Computed values

At the r2SCAN+rVV10 level, MnIn2Se2S2 (space group C2) shows a constant-volume heat capacity (Cv, 50 K) of 60.2 J/(mol K), a constant-volume heat capacity (Cv, 100 K) of 109.2 J/(mol K), a constant-volume heat capacity (Cv, 200 K) of 150.5 J/(mol K), a constant-volume heat capacity (Cv, 298 K) of 163.1 J/(mol K), a constant-volume heat capacity (Cv, 600 K) of 171.5 J/(mol K) and a constant-volume heat capacity (Cv, 1000 K) of 173.6 J/(mol K). At the r2SCAN level, B (space group Pnnm) shows a constant-volume heat capacity (Cv, 50 K) of 0.1 J/(mol K), a constant-volume heat capacity (Cv, 100 K) of 1.1 J/(mol K), a constant-volume heat capacity (Cv, 200 K) of 5.9 J/(mol K), a constant-volume heat capacity (Cv, 298 K) of 11.1 J/(mol K), a constant-volume heat capacity (Cv, 600 K) of 19.7 J/(mol K) and a constant-volume heat capacity (Cv, 1000 K) of 22.8 J/(mol K). In experiments on B (β-rhombohedral, R-3m), the heat capacity is 2.65 cal/(mol K) (298 K). At the r2SCAN level, La3(BO3)S3 (space group P-1) shows a constant-volume heat capacity (Cv, 50 K) of 49 J/(mol K), a constant-volume heat capacity (Cv, 100 K) of 117 J/(mol K), a constant-volume heat capacity (Cv, 200 K) of 176 J/(mol K), a constant-volume heat capacity (Cv, 298 K) of 201 J/(mol K), a constant-volume heat capacity (Cv, 600 K) of 230 J/(mol K) and a constant-volume heat capacity (Cv, 1000 K) of 241 J/(mol K). At the r2SCAN level, AgMgIrF6 (space group P-31c) shows a constant-volume heat capacity (Cv, 50 K) of 46.8 J/(mol K), a constant-volume heat capacity (Cv, 100 K) of 95.4 J/(mol K), a constant-volume heat capacity (Cv, 200 K) of 158.4 J/(mol K), a constant-volume heat capacity (Cv, 298 K) of 188.1 J/(mol K), a constant-volume heat capacity (Cv, 600 K) of 214.2 J/(mol K) and a constant-volume heat capacity (Cv, 1000 K) of 220.5 J/(mol K). At the r2SCAN+rVV10 level, In3AsSe3 (space group Pmn21) shows a constant-volume heat capacity (Cv, 50 K) of 72.8 J/(mol K), a constant-volume heat capacity (Cv, 100 K) of 123.9 J/(mol K), a constant-volume heat capacity (Cv, 200 K) of 158.2 J/(mol K), a constant-volume heat capacity (Cv, 298 K) of 166.6 J/(mol K), a constant-volume heat capacity (Cv, 600 K) of 172.9 J/(mol K) and a constant-volume heat capacity (Cv, 1000 K) of 173.6 J/(mol K). According to r2SCAN, rock-salt cesium fluoride (CsF) (space group Fm-3m) has a constant-volume heat capacity (Cv, 50 K) of 26.4 J/(mol K), a constant-volume heat capacity (Cv, 100 K) of 40.4 J/(mol K), a constant-volume heat capacity (Cv, 200 K) of 47.0 J/(mol K), a constant-volume heat capacity (Cv, 298 K) of 48.6 J/(mol K), a constant-volume heat capacity (Cv, 600 K) of 49.6 J/(mol K) and a constant-volume heat capacity (Cv, 1000 K) of 49.8 J/(mol K). When it is measured, the heat capacity is 51.1 J/(mol K) (298 K). At the r2SCAN+U level, FeAlO(PO4) (space group P21/c) shows a constant-volume heat capacity (Cv, 50 K) of 17.6 J/(mol K), a constant-volume heat capacity (Cv, 100 K) of 50.4 J/(mol K), a constant-volume heat capacity (Cv, 200 K) of 98.4 J/(mol K), a constant-volume heat capacity (Cv, 298 K) of 129.6 J/(mol K), a constant-volume heat capacity (Cv, 600 K) of 172.0 J/(mol K) and a constant-volume heat capacity (Cv, 1000 K) of 188.8 J/(mol K). At the r2SCAN level, Sr3TiGe2O9 (space group P-3m1) shows a constant-volume heat capacity (Cv, 50 K) of 38 J/(mol K), a constant-volume heat capacity (Cv, 100 K) of 123 J/(mol K), a constant-volume heat capacity (Cv, 200 K) of 238 J/(mol K), a constant-volume heat capacity (Cv, 298 K) of 294 J/(mol K), a constant-volume heat capacity (Cv, 600 K) of 350 J/(mol K) and a constant-volume heat capacity (Cv, 1000 K) of 364 J/(mol K). At the r2SCAN level, hafnium disulfide (HfS2) (space group P21/m) shows a constant-volume heat capacity (Cv, 50 K) of 15.9 J/(mol K), a constant-volume heat capacity (Cv, 100 K) of 36.9 J/(mol K), a constant-volume heat capacity (Cv, 200 K) of 60.0 J/(mol K), a constant-volume heat capacity (Cv, 298 K) of 67.2 J/(mol K), a constant-volume heat capacity (Cv, 600 K) of 72.9 J/(mol K) and a constant-volume heat capacity (Cv, 1000 K) of 74.1 J/(mol K). According to r2SCAN, ZnPd2PtO6 (space group Cmmm) has a constant-volume heat capacity (Cv, 50 K) of 28 J/(mol K), a constant-volume heat capacity (Cv, 100 K) of 72 J/(mol K), a constant-volume heat capacity (Cv, 200 K) of 142 J/(mol K), a constant-volume heat capacity (Cv, 298 K) of 184 J/(mol K), a constant-volume heat capacity (Cv, 600 K) of 229 J/(mol K) and a constant-volume heat capacity (Cv, 1000 K) of 242 J/(mol K). According to r2SCAN+rVV10, HfP2S6 (space group Fdd2) has a constant-volume heat capacity (Cv, 50 K) of 52.2 J/(mol K), a constant-volume heat capacity (Cv, 100 K) of 102.6 J/(mol K), a constant-volume heat capacity (Cv, 200 K) of 161.1 J/(mol K), a constant-volume heat capacity (Cv, 298 K) of 188.1 J/(mol K), a constant-volume heat capacity (Cv, 600 K) of 214.2 J/(mol K) and a constant-volume heat capacity (Cv, 1000 K) of 220.5 J/(mol K). At the r2SCAN level, BeCdGe2As4 (space group I-4) shows a constant-volume heat capacity (Cv, 50 K) of 53.6 J/(mol K), a constant-volume heat capacity (Cv, 100 K) of 111.2 J/(mol K), a constant-volume heat capacity (Cv, 200 K) of 163.2 J/(mol K), a constant-volume heat capacity (Cv, 298 K) of 180.8 J/(mol K), a constant-volume heat capacity (Cv, 600 K) of 194.4 J/(mol K) and a constant-volume heat capacity (Cv, 1000 K) of 197.6 J/(mol K). According to r2SCAN+U, Ca2Mo3O8 (space group P-1) has a constant-volume heat capacity (Cv, 50 K) of 31 J/(mol K), a constant-volume heat capacity (Cv, 100 K) of 95 J/(mol K), a constant-volume heat capacity (Cv, 200 K) of 196 J/(mol K), a constant-volume heat capacity (Cv, 298 K) of 250 J/(mol K), a constant-volume heat capacity (Cv, 600 K) of 302 J/(mol K) and a constant-volume heat capacity (Cv, 1000 K) of 316 J/(mol K). According to r2SCAN+U, KFe(SO4)2·H2O (space group P21/m) has a constant-volume heat capacity (Cv, 50 K) of 51 J/(mol K), a constant-volume heat capacity (Cv, 100 K) of 111 J/(mol K), a constant-volume heat capacity (Cv, 200 K) of 184 J/(mol K), a constant-volume heat capacity (Cv, 298 K) of 232 J/(mol K), a constant-volume heat capacity (Cv, 600 K) of 306 J/(mol K) and a constant-volume heat capacity (Cv, 1000 K) of 338 J/(mol K). According to r2SCAN+rVV10, K4HgP2 (space group R-3m) has a constant-volume heat capacity (Cv, 50 K) of 82.6 J/(mol K), a constant-volume heat capacity (Cv, 100 K) of 133.0 J/(mol K), a constant-volume heat capacity (Cv, 200 K) of 160.3 J/(mol K), a constant-volume heat capacity (Cv, 298 K) of 168.0 J/(mol K), a constant-volume heat capacity (Cv, 600 K) of 172.9 J/(mol K) and a constant-volume heat capacity (Cv, 1000 K) of 173.6 J/(mol K). At the r2SCAN level, TaFeSi (space group Pnma) shows a constant-volume heat capacity (Cv, 50 K) of 13.5 J/(mol K), a constant-volume heat capacity (Cv, 100 K) of 34.8 J/(mol K), a constant-volume heat capacity (Cv, 200 K) of 57.0 J/(mol K), a constant-volume heat capacity (Cv, 298 K) of 65.4 J/(mol K), a constant-volume heat capacity (Cv, 600 K) of 72.3 J/(mol K) and a constant-volume heat capacity (Cv, 1000 K) of 73.8 J/(mol K).